crystal & symmetry & method & splitting (bipolar) [eV] \\
\hline
monoclinic VNiKF$_{5}$ & C2/m & r2SCAN+rVV10 & 0.00 \\